DFT results

Task: estimate the r2SCAN+U result for NiSrF₄ (#140).
Answer: site moments (Ni) 1.73 μB and site moments (F) 0.03 μB

Q: What does r²SCAN give for Sc₃N₂ (#164)?
A: The field gradient Vzz (N) is 0.62 ×10²¹ V/m², the field gradient's asymmetry (N) is 0.00, the quadrupole coupling size (N) is 0.308 MHz and the highest NQR line (N) is 0.231 MHz.